We ran r²SCAN+rVV10 on monoclinic Sn₂Ba₃Sb₄ (C2/m) and found that its colour CIELAB (L*) is 73, its colour CIELAB (a*) is -1, its colour CIELAB (b*) is -1 and its colour CIELAB (C*) is 2.
When tetragonal CuSmOTe (P4/nmm) is calculated with r²SCAN, the electron mass (in the ab plane) is 1.1 m_e and the electron mass (along c) is 0.69 m_e.
When orthorhombic Al₃Zn₈Ca₃ (Immm) is calculated with r²SCAN, the colour CIELAB (L*) is 86, the colour CIELAB (a*) is 0.00, the colour CIELAB (b*) is 0.00 and the colour CIELAB (C*) is 0.00.
When monoclinic TaHf₅C₄ (C2/m) is calculated with r²SCAN, the formation energy is -0.82 eV/atom.
We ran a test of r²SCAN+U's magnetic order (no splitting calculated) on orthorhombic distrontium cuprate (Immm) (remark: not an altermagnet) and found that its mean altermagnetic splitting in HSE06 is 0.000 eV.
When rhombohedral GaZnAu₂Sc₄ (R3̄m) is calculated with r²SCAN, the states at the Fermi level is 0.63 per eV per atom.
We ran DD-RSH-CAM on monoclinic selenium dioxide (C2/c) and found that its calculated smallest direct gap is 5.819 eV.
When rhombohedral LaSrTeSe (R3m) is calculated with r²SCAN+rVV10, the states at the Fermi level per eV per atom of its element (Sr 4d) is 0.35, the states at the Fermi level per eV per atom of its element (La 5d) is 1.14, the states at the Fermi level per eV per atom of its element (La 4f) is 0.18, the states at the Fermi level per eV per atom of its element (Te 5s) is 0.003, the states at the Fermi level per eV per atom of its element (Te 5p) is 0.072 and the states at the Fermi level per eV per atom of its element (Se 4p) is 0.061.
We ran r²SCAN+U on monoclinic UIn₃Cl₇ (Cm) and found that its effective density of valence states at 300 K is 1.3e+19 per cm³, its distance to the next valence band of its spin is 0.37 eV and its distance to the valence top of the other spin is 0.19 eV.
When rhombohedral Cu₈Mg₃Ca (R3m) is calculated with r²SCAN, the bulk modulus is 94 GPa.
We ran r²SCAN with HSE06 band edges on Si on B's site in H-LaBO3 (P21/m) and found that its transition level above valence band (+1/-1) is 3.80 eV and its transition level below conduction band (+1/-1) is 2.46 eV.
We ran PET-OMAD-S (machine-learned potential) on tetragonal CdAu₂SiTe₄ (I4̄2m) and found that its formation energy is -0.04 eV/atom.